Simulation summary

Task: estimate the r²SCAN+U shifted to the HSE06 gap result for WMnCa2O6 in P2_1/c.
Answer: refractive index at 25° from [001] at a wavelength of 589 nm 2.22, index of refraction at 589 nm along a principal axis tilted 59° from a 2.24 and refractive index at 589 nm for light polarized along b 2.26

Q: What does r²SCAN+rVV10 shifted to the HSE06 gap give for NpAgCsS3 in Cmcm?
A: The refractive index for 589 nm light polarised parallel to the a-axis is 3.02, the refractive index at 589 nm for light polarized along b is 2.31 and the RI at 589 nm (along c) is 2.98.

Q: What does r²SCAN shifted to the HSE06 gap give for In3PtNa3O8 in R-3m?
A: The refractive index at 589 nm (E ⊥ c) is 2.06 and the RI at 589 nm (along c) is 1.89.

Q: What does r²SCAN+rVV10 shifted to the HSE06 gap give for PSe in C2/m?
A: The RI at 589 nm (along c) is 2.49, the RI (589 nm, ⊥ bc plane) is 3.01 and the refractive index at 589 nm for light polarized along b is 3.26.

Task: estimate the r²SCAN+rVV10 shifted to the HSE06 gap result for SrBaSb2 in P-62m.
Answer: refractive index at 589 nm (E ⊥ c) 2.91 and RI at 589 nm (along c) 5.92

Q: What does r²SCAN+rVV10 shifted to the HSE06 gap give for CsCeGeSe4 in P21?
A: The refractive index at 589 nm approximately along c* is 2.23, the refractive index at 589 nm for light polarized along b is 2.33 and the index of refraction at 589 nm along a principal axis tilted 7° from a is 2.35.

Q: What does r²SCAN shifted to the HSE06 gap give for LiBaHoS3 in Cmcm?
A: The refractive index for 589 nm light polarised parallel to the a-axis is 2.39, the refractive index at 589 nm for light polarized along b is 2.32 and the RI at 589 nm (along c) is 2.34.

Q: What does r²SCAN+rVV10 shifted to the HSE06 gap give for BiCa4NSe in Cmcm?
A: The refractive index for 589 nm light polarised parallel to the a-axis is 3.20, the refractive index at 589 nm for light polarized along b is 2.98 and the RI at 589 nm (along c) is 3.18.

Q: What does r²SCAN shifted to the HSE06 gap+SOC give for C10H10Br2Cl4N2O2U in C2/m?
A: The index of refraction at 589 nm along a principal axis tilted 41° from a is 1.60, the refractive index at 589 nm for light polarized along b is 1.78 and the refractive index at 29° from [001] at a wavelength of 589 nm is 1.92.

Q: What does r²SCAN+rVV10 shifted to the HSE06 gap give for BeIBr in Ima2?
A: The refractive index for 589 nm light polarised parallel to the a-axis is 1.94, the refractive index at 589 nm for light polarized along b is 1.90 and the RI at 589 nm (along c) is 1.89.

Task: estimate the r²SCAN+rVV10 shifted to the HSE06 gap result for AsTeS2 in P1.
Answer: n (λ = 589 nm, E at 5° to b) 2.20, index of refraction at 589 nm along a principal axis tilted 14° from a 2.78 and refractive index at 589 nm approximately along c* 3.31

Task: estimate the r²SCAN+rVV10 shifted to the HSE06 gap result for Cu2CaCs2Cl6 in C2/m.
Answer: refractive index at 15° from [001] at a wavelength of 589 nm 1.74, refractive index at 589 nm for light polarized along b 1.76 and index of refraction at 589 nm along a principal axis tilted 17° from a 1.77

Q: What does r²SCAN shifted to the HSE06 gap give for MoDyO4Br in P-1?
A: The n (λ = 589 nm, E at 9° to b) is 2.00, the index of refraction at 589 nm along a principal axis tilted 14° from a is 2.10 and the refractive index at 589 nm approximately along c* is 2.14.

Task: estimate the r²SCAN+rVV10 shifted to the HSE06 gap result for K2Pb2TeS2 in C2/m.
Answer: refractive index at 33° from [001] at a wavelength of 589 nm 2.46, refractive index at 589 nm for light polarized along b 2.56 and index of refraction at 589 nm along a principal axis tilted 55° from a 4.62

Q: What does r²SCAN+rVV10 shifted to the HSE06 gap give for CuBiP2Se6 in P-31c?
A: The refractive index at 589 nm (E ⊥ c) is 4.32 and the RI at 589 nm (along c) is 3.38.

Q: What does r²SCAN+rVV10 shifted to the HSE06 gap give for C5H8Cl3MnNO in P2_1/c?
A: The refractive index at 589 nm for light polarized along b is 1.63, the index of refraction at 589 nm along a principal axis tilted 12° from a is 1.77 and the refractive index at 49° from [001] at a wavelength of 589 nm is 1.81.